Simulation summary

Ruddlesden–Popper Zr2Sr3O7 (#36); r2SCAN; conventional cell volume (Z = 4): 710.4 Å³
Si2O3ClF (P3); vdW-DF-cx; volume of the conventional unit cell: 141.0 Å³; number of atoms in the cell: 7; volume per atom: 20.15 Å³
Sr3Mg6Sn2Si3 (P63/m); r2SCAN; volume of the conventional unit cell: 707.0 Å³; number of formula units Z: 2
cubic Ga3Pa (#221); r2SCAN; volume of the conventional unit cell (Z = 1): 78.00 Å³
BaIr2Al2 (P4/nmm); r2SCAN+rVV10; unit cell volume (Z = 2): 200.7 Å³; volume per atom: 20.07 Å³
tetragonal MnSrGe (#129); r2SCAN; unit-cell volume (6 atoms): 144.7 Å³
trigonal Hg3Zn3Se5Te (#156); r2SCAN; unit cell volume: 324.0 Å³; number of formula units Z: 1; volume per atom: 27.00 Å³
Sm8Pd7TlSb16 (I-4m2); r2SCAN; volume of the unit cell (64 atoms): 1567 Å³